DFT results

Q: What does r²SCAN+rVV10 give for Sr$_{2}$MgP$_{2}$ (space group Cmc2$_{1}$, No. 36)?
A: The conventional cell volume (20 atoms) is 532.4 Å³.